{"compound": "ScPd5Pt6", "space_group": "#71", "method": "r2SCAN meta-GGA", "unit cell volume [Å³]": 367.4, "number of formula units Z": 2, "volume per atom [Å³]": 15.31}
{"compound": "Ag2CuIn", "space_group": "#44", "method": "PET-OMat-S (machine-learned potential)", "remark": "doubtful", "conventional cell volume [Å³]": 139.4, "number of atoms in the cell": 8}
{"compound": "CsLuTe2", "space_group": "#194", "method": "r2SCAN meta-GGA", "unit-cell volume (8 atoms) [Å³]": 306.2}
{"compound": "K9Hg5TlTe5", "space_group": "#82", "method": "r2SCAN meta-GGA", "conventional cell volume [Å³]": 1415, "number of formula units Z": 2, "volume per atom [Å³]": 35.37}